Formula	Space group	Method	Remark	Result
Al3Ga2BAs6	P3m1	PET-OMAD-S (machine-learned potential)	-	conventional cell volume (12 atoms) 255.6 Å³
cadmium hafnium oxide CdHfO3	R3c	PBEsol	-	conventional cell volume (hexagonal axes, 30 atoms) 379.9 Å³
NaBH4	Ama2	r2SCAN	-	cell volume V (24 atoms) 241.9 Å³; volume per atom 10.08 Å³
cadmium lanthanum scandium oxide CdLaScO4	I4mm	CHGNet 0.3.0 (machine-learned potential)	-	cell volume V 204.7 Å³; number of formula units Z 2
Ta-Ni compound Ta3Ni2	I4/mmm	EAM (force field)	-	volume of the conventional unit cell (Z = 2) 150.6 Å³
cadmium arsenide CdAs2	Pna2_1	MACE-MPA-0 (machine-learned potential)	-	volume of the unit cell (Z = 4) 339.5 Å³; volume per atom 28.29 Å³
V6Au	R-3	PBEsol	-	unit cell volume (hexagonal axes) 283.5 Å³; number of atoms in the cell 21
LiPdH	P213	r2SCAN	-	volume of the unit cell (Z = 4) 120.0 Å³
niobium palladium antimonide Nb2Pd9Sb	P4/mmm	r2SCAN	-	unit cell volume (Z = 1) 188.5 Å³
rubidium gold chloride Rb3AuCl6	P2_1/c	r2SCAN+rVV10	-	volume of the conventional unit cell (20 atoms) 600.0 Å³
CaHCl2	C2/m	r2SCAN+rVV10	-	volume of the unit cell 364.8 Å³; number of atoms in the cell 16
sapphire (Al2O3)	-	PET-MAD-S 1.6 (machine-learned potential)	-	unit-cell volume (hexagonal axes, Z = 6) 255.4 Å³
Ge3Sb4	P31c	LDA	-	volume of the conventional unit cell (Z = 4) 833.3 Å³; volume per atom 29.76 Å³
Er2V4Al3C3	Cmcm	PBE	-	unit cell volume 681.6 Å³; number of formula units Z 4
NiAl	P213	PBE	-	unit-cell volume (Z = 4) 99.04 Å³
zirconium titanium vanadium nitride ZrTiVN4	Cmc2_1	GFN1-xTB (tight binding)	doubtful: it relaxed to a cell whose proportions differ from the given one's by over 8%	unit cell volume 244.5 Å³; number of atoms in the cell 28
magnesium mercury zinc selenide Mg2HgZnSe4	Pmm2	PBEsol	-	volume of the conventional unit cell 206.4 Å³; number of formula units Z 1
Sr-Pd-Au-Ag compound SrPdAuAg	I-4m2	r2SCAN+SOC	-	unit cell volume 164.2 Å³; number of formula units Z 2
alpha-WO3	P4/nmm	WC	-	cell volume 111.4 Å³; number of formula units Z 2; volume per atom 13.93 Å³
Mg15TaSi16O48	Cm	r2SCAN	-	conventional cell volume 1363 Å³; number of formula units Z 2
Zn2HgS2Te	I-4m2	r2SCAN	-	unit cell volume (12 atoms) 293.8 Å³
Mg-Cu-Zn compound MgCu2Zn6	C2/m	r2SCAN	-	unit-cell volume 250.5 Å³; number of formula units Z 2
Ti-Ni-Ga compound TiNi4Ga	F-43m	BEEF-vdW	-	conventional cell volume (Z = 4) 299.6 Å³; volume per atom 12.48 Å³
TiTaCo2Al2Ni2	Cm	PBEsol	-	unit cell volume (32 atoms) 405.3 Å³
strontium gold antimonide Sr2AuSb	Fm-3m	r2SCAN+rVV10	-	conventional cell volume (Z = 4) 480.8 Å³; volume per atom 30.05 Å³
Li-Cu compound LiCu4	I4/m	r2SCAN	-	unit cell volume (Z = 2) 115.6 Å³
rubidium silver oxide RbAgO	I4/mmm	PBEsol	-	unit cell volume 572.4 Å³; number of formula units Z 8
potassium oxide K2O	R-3m	HISS+SOC	-	unit-cell volume (hexagonal axes) 481.8 Å³; number of atoms in the cell 18; volume per atom 26.77 Å³
barium lead zirconium oxide BaPbZr2O6	Amm2	MACE-MPA-0 (machine-learned potential)	-	cell volume 306.8 Å³; number of atoms in the cell 20
scandium copper sulfide ScCuS2	P3m1	LAK	-	unit cell volume 75.58 Å³; number of atoms in the cell 4
Zr-Ta-Rh compound Zr2TaRh	P4/mmm	PET-OMat-S (machine-learned potential)	-	volume of the conventional unit cell 76.53 Å³; number of atoms in the cell 4
HfZrSe3Te	Pm	LDA	-	cell volume V 149.3 Å³; number of atoms in the cell 6